* SOCl4 (Cm): r²SCAN+D4 net magnetic moment 0.00 μB per formula unit
* Fe3Ir (P4/mmm): PBEsol net magnetic moment 8.74 μB per formula unit
* Ce2N2Te (C2/m): r²SCAN+rVV10 net magnetic moment 0.00 μB per formula unit
* ScZrTi (P-6m2): r2SCAN net magnetic moment 0.49 μB per formula unit